Simulation summary

1. orthorhombic C10H10BCl2F4Mo (space group Pmmn): r²SCAN+rVV10 energy above hull 113 meV/atom, cohesive energy 4.93 eV/atom, density 2.20 g/cm³
2. rhombohedral TcAg2Br6 (space group R-3): r²SCAN+rVV10 energy above hull 0.0 meV/atom, cohesive energy 2.95 eV/atom, density 5.49 g/cm³
3. monoclinic Pu2FrF8 (space group C2/m): r²SCAN+U energy above hull 0.0 meV/atom, density 7.76 g/cm³
4. orthorhombic AuCs3F2 (space group Pmc2_1): r²SCAN+rVV10 energy above hull 56 meV/atom, cohesive energy 3.32 eV/atom, density 5.56 g/cm³, formation energy with spin-orbit coupling -1.976 eV/atom
5. PbP7 (space group P21/c): r2SCAN energy above hull 0.0 meV/atom, cohesive energy 3.36 eV/atom, density 3.91 g/cm³, formation energy with spin-orbit coupling -0.029 eV/atom
6. rhombohedral Y4Ge3S12 (space group R3c): r2SCAN energy above hull 20 meV/atom, cohesive energy 4.78 eV/atom, density 3.86 g/cm³
7. monoclinic CoCuF5 (space group C2/c): r²SCAN+U energy above hull 22 meV/atom, density 4.15 g/cm³
8. BaMgZn2F8 (space group P-1): r2SCAN energy above hull 97 meV/atom, cohesive energy 4.37 eV/atom, density 4.36 g/cm³
9. Rb2HgSnSe4 (space group I-42m): r²SCAN+rVV10 energy above hull 0.0 meV/atom, cohesive energy 2.97 eV/atom, density 5.58 g/cm³, formation energy with spin-orbit coupling -0.886 eV/atom
10. orthorhombic Ag3Br2F (space group Cmc2_1): r2SCAN energy above hull 10 meV/atom, cohesive energy 2.71 eV/atom, density 6.44 g/cm³
11. monoclinic La2BaF8 (space group C2/m): r2SCAN energy above hull 24 meV/atom, cohesive energy 5.94 eV/atom, density 5.73 g/cm³
12. rhombohedral Sn4BiAc3O14 (space group R-3m): r2SCAN energy above hull 0.0 meV/atom, cohesive energy 5.46 eV/atom, density 8.26 g/cm³, formation energy with spin-orbit coupling -2.450 eV/atom